Simulation summary

TlCuFeF6 in C2
functional: HSE06 hybrid DFT
computed smallest direct gap: 3.93 eV
computed Eg^SOC: 3.81 eV

AgIn(BF4)2 in P-3
functional: r2SCAN meta-GGA
computed smallest direct gap: 4.09 eV

LiTlPm2S4 in Cmcm
functional: HSE06 hybrid DFT
remark: 4f levels left out
computed smallest direct gap: 2.43 eV
computed Eg^SOC: 2.19 eV
computed min. direct gap (incl. SOC): 2.42 eV

CuCd2InS4 in I-42m
functional: r2SCAN meta-GGA
computed smallest direct gap: 0.60 eV

strontium orthoarsenate in P21/c
functional: HSE06 hybrid DFT
computed smallest direct gap: 5.76 eV
computed Eg^SOC: 5.74 eV

Ca13Cd4O17 in P4/mmm
functional: HSE06 hybrid DFT
computed smallest direct gap: 2.89 eV

Ba2Cu2TeSF2 in P4mm
functional: HSE06 hybrid DFT
computed smallest direct gap: 2.31 eV
computed Eg^SOC: 2.15 eV
computed min. direct gap (incl. SOC): 2.15 eV

RbBaDyBr6 in P-31c
functional: HSE06 hybrid DFT
remark: 4f levels left out
computed smallest direct gap: 5.78 eV

Ca2[B3O4(OH)4]Cl in P21/c
functional: HSE06 hybrid DFT
computed smallest direct gap: 7.36 eV
computed Eg^SOC: 7.31 eV

MgB4 in Pnma
functional: optB86b-vdW
computed smallest direct gap: 0.73 eV

Tl2NiF4 in I4/mmm
functional: HSE06 hybrid DFT
computed smallest direct gap: 4.56 eV
computed Eg^SOC: 4.32 eV

Cs2KSrPb2Po(CO3)2F3 in P3m1
functional: HSE06 hybrid DFT
computed smallest direct gap: 1.72 eV

GeSbTe in Pnna
functional: HSE06 hybrid DFT
computed smallest direct gap: 1.19 eV
computed Eg^SOC: 1.05 eV
computed min. direct gap (incl. SOC): 1.13 eV

Cs8Hf2Zr2Ti11GeO35Te in P1
functional: r2SCANh
computed smallest direct gap: 3.30 eV
D_calc: 4.43 g/cm³
energy above the convex hull of competing phases: 42 meV atom⁻¹

ordered Ta0.5Nb0.5O2 in P21
functional: HSEsol
computed smallest direct gap: 1.44 eV
computed Eg^SOC: 1.02 eV
D_calc: 8.19 g/cm³
energy above the convex hull of competing phases: 39 meV atom⁻¹

K3BS3O12 in Ibca
functional: HSE06 hybrid DFT
computed smallest direct gap: 7.30 eV
computed Eg^SOC: 7.30 eV

ordered Ba0.5Sr0.5Al2O4 in P-31m
functional: HSE06 hybrid DFT
computed smallest direct gap: 6.19 eV
computed Eg^SOC: 6.17 eV

K3DyY2O6 in C2/m
functional: HSE06 hybrid DFT
remark: 4f levels left out
computed smallest direct gap: 5.69 eV

KYbBr3 in Cm
functional: HSE06 hybrid DFT
computed smallest direct gap: 2.53 eV
computed Eg^SOC: 1.91 eV
computed min. direct gap (incl. SOC): 1.91 eV

Li7P3S11 in P-1
functional: HSE06 hybrid DFT
computed smallest direct gap: 3.74 eV
computed Eg^SOC: 3.70 eV

Rb2MgNpS4 in P2/m
functional: r2SCAN+rVV10
computed smallest direct gap: 1.52 eV
computed Eg^SOC: 1.25 eV

LuSc3O6 in Ia-3
functional: PBE0
computed smallest direct gap: 6.27 eV
computed Eg^SOC: 6.25 eV
D_calc: 5.44 g/cm³
energy above the convex hull of competing phases: 20 meV atom⁻¹

Na4BaBr6 in Cmcm
functional: r2SCAN+rVV10
computed smallest direct gap: 4.88 eV

BaPbMgBr6 in P-31c
functional: r2SCAN+rVV10
computed smallest direct gap: 4.41 eV
computed Eg^SOC: 3.53 eV